Calculated properties

Ir4Cu3 (R3), at 20 GPa | PBEsol | density of states within about 0.2 eV of the Fermi level 0.883 states/eV per atom
La2CoAlO6 (R-3, rhombohedral) | r2SCAN+U | strongest infrared line 407 cm-1 | strongest infrared line's intensity 3027 km/mol | total infrared intensity 9296 km/mol | highest polar longitudinal frequency 719 cm-1
ScZnAl (P63/mmc, hexagonal) | r2SCAN | colour CIELAB (L*) 74 | colour CIELAB (a*) 2 | colour CIELAB (b*) 9 | colour CIELAB (C*) 9
CoNi2As4 (C2/m, monoclinic) | r2SCAN | colour CIELAB (L*) 79 | colour CIELAB (a*) 0.00 | colour CIELAB (b*) 2 | colour CIELAB (C*) 2